Computed values

Within vdW-DF-C09, orthorhombic AuInSn (#46) is found to have a cell volume V of 275.3 Å³, a number of formula units Z of 4 and a volume per atom of 22.94 Å³.

Within DFT-r2SCAN, orthorhombic ZnAlSbTe (#29) is found to have a cell volume V (Z = 4) of 464.3 Å³.

SrMg2Pt (Cmcm) was studied in DFT-PBEsol, where its cell volume V equals 386.7 Å³, its number of formula units Z equals 4 and its volume per atom equals 24.17 Å³.

Within HSEsol, tetragonal Be₇CdSn₈Sb₁₆ (#82) is found to have a cell volume V of 1789 Å³, a number of formula units Z of 2 and a volume per atom of 27.95 Å³.

monoclinic CuMg₂IrO₆ (#14) was studied in DFT-r2SCAN, where its cell volume V (Z = 2) equals 206.4 Å³.

orthorhombic LuIrSi (#62) was studied in DFT-r2SCAN, where its cell volume V (Z = 4) equals 204.0 Å³.

Within AM05, Hf4PdAl (I422) is found to have a cell volume V (12 atoms) of 231.6 Å³.

orthorhombic CuZnBi (#63) was studied in r2SCAN+rVV10, where its cell volume V (Z = 4) equals 242.0 Å³.

tetragonal MnCuCo₂Pt₂Ni₂ (#123) was studied in MACE-MPA-0 (machine-learned potential), where its cell volume V (Z = 2) equals 204.4 Å³.

Within DFT-HSE06, iridarsenite (iridium diarsenide) is found to have a cell volume V of 208.3 Å³ and a number of formula units Z of 4.

cubic ScPb₂SbO₆ (#225) was studied in AM05, where its cell volume V (Z = 4) equals 528.4 Å³.

rhombohedral Y₄PtZn₂Al (#166) was studied in DFT-PBEsol, where its cell volume V (hexagonal axes) equals 519.4 Å³ and its number of atoms in the cell equals 24.